First-principles data

formula, symmetry, theory, result
hcp Cu, P63/mmc, PBE, cell volume V 24.42 Å³; number of atoms in the cell 2
hexagonal ZrNiCuAl, No. 187, HISS, unit cell volume 118.6 Å³; number of atoms in the cell 8
Cs2PaPuS4, P2/m, r2SCAN+rVV10, unit-cell volume (Z = 1) 236.0 Å³; volume per atom 29.50 Å³
Li5TcO6, C2/m, r2SCAN, cell volume 202.6 Å³; number of formula units Z 2; volume per atom 8.440 Å³